Calculated properties

CaMgGeO4 (Pnma), holes / r2SCAN+SOC / maximum power factor divided by relaxation time at 600 K 17 ×10¹⁰ W/(m K² s)
marcasite iron ditelluride / HSE06, corrected for spin-orbit coupling / theoretical band gap 1.3 eV; vs experimental value: band gap 0.92 eV (thermal gap)
GaMgF₅ (P2₁2₁2₁, #19) / r2SCAN meta-GGA / per-axis rms displacement of Mg atoms from equilibrium at 298 K 0.086 angstrom / per-axis rms displacement of Ga atoms from equilibrium at 298 K 0.078 angstrom / per-axis rms displacement of F atoms from equilibrium at 298 K 0.099 angstrom
La2ZnSnBi3 (P-4m2) / r2SCAN+rVV10 / density of states at the Fermi energy including spin-orbit interaction 0.35 per eV per atom
InIr₃Sc₄ (P4/mmm, #123) / r2SCAN meta-GGA / density of states at the Fermi energy including spin-orbit interaction 0.45 per eV per atom
Li3AgH4Se2S2 (P2), 2 + 2 superlattice / optB88-vdW (remark: doubtful: it includes the strain energy of another functional's geometry) / formation energy per atom -0.7 eV per atom
Zn₃PtSr₂ (20-1) (Cm, #8) / r2SCAN meta-GGA / ΔE_ads of undissociated CH₄ at the r²SCAN level -0.09 eV
Mg3Zr12N16 (R-3m) / r2SCAN meta-GGA / bulk modulus K 190 GPa
Nb₂BN (Cmcm, #63) / r2SCAN meta-GGA / electrical resistivity at 300 K 24 μΩ·cm
RbLiSe (P4/nmm) / DFT-LDA / theoretical lowest direct bandgap 2.500 eV
TlP₅ (thallium pentaphosphide) (Pmc2₁, #26), conduction electrons / HSE06+SOC / thermopower at 600 K for a doping level of 1e+18 cm⁻³ -623 μV/K / thermopower at 600 K for a doping level of 1e+19 cm⁻³ -426 μV/K / thermopower at 600 K for a doping level of 1e+20 cm⁻³ -240 μV/K / thermopower at 600 K for a doping level of 1e+21 cm⁻³ -81 μV/K
GaCu₂HoSr₂O₇ (Ima2, #46) / r2SCAN+U / 5d orbital population per Ho atom (occupied states) 1.2 / occupied Ho 5d band center relative to the valence band maximum -3.49 eV / 3d orbital population per Cu atom (occupied states) 9.2 / occupied Cu 3d band center relative to the valence band maximum -3.77 eV / 4s orbital population per Ga atom (occupied states) 0.5 / occupied Ga 4s band center relative to the valence band maximum -5.63 eV